First-principles data

* Au2AgAl (space group No. 123): DFT (r2SCAN) hull distance 13 meV/atom, E_coh per atom 3.57 eV per atom, D(EF) 0.25 per eV per atom, bare Sommerfeld coefficient 2.32 mJ/(mol K²), mass density 13.17 g/cm^3, E_form (SOC) -0.255 eV per atom
* NaNp2F8 (space group No. 12): DFT (r2SCAN) hull distance 2 meV/atom, E_coh per atom 5.45 eV per atom, D(EF) 0.80 per eV per atom, bare Sommerfeld coefficient 20.7 mJ/(mol K²), mass density 7.74 g/cm^3, E_form (SOC) -3.901 eV per atom
* ordered Hf0.5Ti0.5Au (space group No. 12), +2.4% uniaxial strain along [100]: PBEsol+DMFT Sommerfeld coefficient γ 13.334 mJ/(mol K²)
* Sc3CAs (space group No. 63): DFT (r2SCAN) hull distance 0.0 meV/atom, E_coh per atom 5.54 eV per atom, D(EF) 0.52 per eV per atom, bare Sommerfeld coefficient 6.15 mJ/(mol K²), mass density 4.25 g/cm^3
* amorphous 63SiO2·37BaO: r²SCAN+rVV10 (remark: a learned potential made the glass) S_vib(300 K) 2.37 k_B per atom, E_ZPE 85.5 meV/atom
* MgV2Se4 (space group C2/m): PBEsol+DMFT Sommerfeld coefficient γ 30.702 mJ/(mol K²)
* AgMg2InTe4 (space group I-42m), temperature: 300: self-consistent phonons (a learned potential corrected by r²SCAN+rVV10, on DFT's structure as the potential relaxed it when warm) SCPH lattice vibrational free energy at 300 K (r2SCAN-corrected machine-learned force field) -51.8 meV/atom, SCPH vibrational entropy S_vib at 300 K (r2SCAN-corrected potential) 342.4 J/(mol K), minimum T with no imaginary phonon modes (SCPH + r²SCAN-corrected MLIP) 0.0 K, degree of anharmonicity σ at 300 K from SCPH with a machine-learned potential corrected to r2SCAN, neglecting zero-point vibrations 0.27
* Ni2Se3 (space group No. 11): PBEsol+DMFT Sommerfeld coefficient γ 10.120 mJ/(mol K²)
* ScHfRhCo (space group F-43m), (110) surface, 6.7 Å film: PBEsol+DMFT Sommerfeld coefficient γ 8.224 mJ/(mol K²)
* Zr3Hf2NbN6 (space group No. 156): PBEsol+DMFT Sommerfeld coefficient γ 11.12 mJ/(mol K²)
* Y2Ir2Sn (space group C2/c): DFT (r2SCAN) hull distance 0.0 meV/atom, E_coh per atom 6.06 eV per atom, D(EF) 0.70 per eV per atom, bare Sommerfeld coefficient 8.20 mJ/(mol K²), mass density 10.49 g/cm^3, E_form (SOC) -0.900 eV per atom
* Rh6Al2B (space group No. 225): PBEsol+DMFT Sommerfeld coefficient γ 18.189 mJ/(mol K²)